Formula; Space group; Method; Unit cell volume [Å³]; Number of formula units Z
Zr4AsP3; P-3m1; DFT-r2SCAN; 153.6; 1